Simulation summary

| Formula | Space group | Theory | Net moment [μB per atom] |
|---|---|---|---|
| triclinic ZrNbO$_{2}$Cl$_{4}$ | P$\bar{1}$ | r2SCAN+D4 | 0.00 |
| monoclinic CsAuP | C2/m | r2SCAN+rVV10 | 0.00 |